Computed values

We ran PBEsol on Fe4NiGa2 (R-3m) ((0001) biaxial strain, ε = +0.75%) and found that its relative change in the (0001) interplanar spacing is -0.410 %.
We ran HSE06+D3 on CaAgSeCl (R-3m) ((0001) biaxial strain, ε = +1.5%) and found that its relative change in the (0001) interplanar spacing is -2.477 %.